First-principles data

crystal & symmetry & functional & remark & result \\
\hline
3R-molybdenum diselenide & - & r2SCAN+rVV10 & - & unit cell volume (hexagonal axes, Z = 3) 185.8 Å³ \\
cubic MgMnAu$_2$ & Fm$\bar{3}$m, #225 & TM & - & unit cell volume (16 atoms) 262.3 Å³ \\
cubic GaV$_4$Te$_4$Se$_4$ & F$\bar{4}$3m, #216 & DFT (r2SCAN) & - & unit cell volume (Z = 4) 1242 Å³; volume per atom 23.88 Å³ \\
MnP-type nickel monosilicide & Pnma, #62 & DFT (PBEsol) & - & volume of the conventional unit cell (8 atoms) 94.40 Å³; volume per atom 11.80 Å³ \\
orthorhombic YBiO$_2$Se & Cmcm, #63 & DFT (PBEsol) & - & unit cell volume 351.8 Å³; number of formula units Z 4 \\
monoclinic Mg$_5$Se$_2$STe$_2$ & Cm, #8 & MS0 & - & unit cell volume (20 atoms) 565.8 Å³; volume per atom 28.29 Å³ \\
hexagonal Bi$_3$(TeO$_6$)(BO$_3$) & P6$_3$, #173 & BLYP & - & unit cell volume 427.3 Å³; number of formula units Z 2; volume per atom 15.26 Å³ \\
monoclinic AgSi$_2$P$_3$ & Cc, #9 & r2SCAN+rVV10 & - & unit cell volume (24 atoms) 461.0 Å³; volume per atom 19.21 Å³ \\
EuGe2-type strontium digermanide & - & DFT (r2SCAN) & - & volume of the conventional unit cell 76.11 Å³; number of atoms in the cell 3 \\
CuTi2TaS6 & R-3 & r2SCAN+rVV10 & - & cell volume (hexagonal axes) 524.4 Å³; number of formula units Z 3 \\
trigonal Sr$_2$PdC$_3$ & P$\bar{3}$m1, #164 & DFT (r2SCAN) & - & unit-cell volume (12 atoms) 254.4 Å³ \\
tetragonal MnCo$_2$Pt$_9$ & P4/mmm, #123 & hybrid DFT (HSE06) & - & volume of the conventional unit cell 177.2 Å³; number of formula units Z 1 \\
PdW4S8 & P63mc & DFT (r2SCAN) & - & unit cell volume (Z = 2) 487.8 Å³ \\
Heusler Pd$_2$TiAl & Fm$\bar{3}$m, #225 & DFT (PBE) & - & unit cell volume 244.8 Å³; number of formula units Z 4 \\
monoclinic LaAu$_9$Zn$_3$ & C2/m, #12 & DFT (r2SCAN) & - & volume of the conventional unit cell (Z = 2) 472.4 Å³ \\
tetragonal MoAg & P4/nmm, #129 & DFT (PBEsol) & - & volume of the unit cell 64.72 Å³; number of formula units Z 2 \\
monoclinic Zn$_3$BeS$_2$Te$_2$ & Pm, #6 & DFT (r2SCAN) & - & cell volume 179.8 Å³; number of atoms in the cell 8 \\
orthorhombic Mg$_5$Ni$_6$Al & Immm, #71 & DFT (r2SCAN) & - & volume of the unit cell (Z = 2) 319.9 Å³; volume per atom 13.33 Å³ \\
cubic GeC$_2$P$_4$ & Pn$\bar{3}$m, #224 & DFT (r2SCAN) & - & unit cell volume 907.2 Å³; number of formula units Z 2 \\
cubic WRh$_7$ & Fm$\bar{3}$m, #225 & PET-MAD-S 1.6 (machine-learned potential) & - & unit cell volume 445.1 Å³; number of formula units Z 4 \\
triclinic CuC$_4$NH$_3$I & P$\bar{1}$, #2 & r2SCAN+rVV10 & - & unit cell volume (Z = 2) 252.8 Å³ \\
cubic Hf$_3$Ag & Pm$\bar{3}$n, #223 & DFT (PBEsol) & - & volume of the unit cell 159.5 Å³; number of atoms in the cell 8 \\
tetragonal BaIrSi & P4/nmm, #129 & optB86b-vdW & - & unit cell volume 161.9 Å³; number of atoms in the cell 6 \\
tetragonal lead metastannate & P4mm, #99 & DFT (r2SCAN) & doubtful & cell volume V (Z = 1) 68.86 Å³ \\